| Formula | Space group | experiment | Theory | Electrons' onset of fast impact ionisation by G0W0 [eV] | Theoretical band gap by G0W0, as the ionisation rates use it [eV] | Holes' onset of fast impact ionisation by G0W0 [eV] | Lifetime of electrons 15 eV above the conduction bottom by G0W0 [fs] |
|---|---|---|---|---|---|---|---|
| NbO2 | P21/c | NbO2 (I41/a): band gap 0.88 eV | G₀W₀@r2SCAN | 2.02 | 0.87 | 5.0 | 0.78 |